BaLaCuTiO$_6$ (Pmma)
functional: hybrid DFT (HSE06)
maximum magnitude of the atomic-sphere moment μ(Cu): 1.01 μ_B